With r2SCAN meta-GGA, we obtain for trigonal NbMnGaC (P-3m1) a number of electrons in occupied 4p states per Ga atom of 2.2, a centre of gravity of the occupied Ga 4p states with respect to the Fermi energy of -3.39 eV, a number of electrons in occupied 2p states per C atom of 3.2 and a centre of gravity of the occupied C 2p states with respect to the Fermi energy of -5.04 eV.

Calculations on monoclinic Cu2AuF8 (C2/m) with HSE06 hybrid DFT yield a maximum absolute local magnetic moment on Cu (atomic-sphere integration) of 0.52 Bohr magnetons.

With r²SCAN+rVV10, we obtain for AuZn (100) grown on BAs (100) a shortest interatomic distance across the interface of 2.20 angstrom and an interface dipole of -1.08 eV.

With r²SCAN + SOC, we obtain for trigonal CdSnVF6 (P-31c) a MCA constant of 0.0082 MJ/m³ and a spin magnetisation of 0.25 T.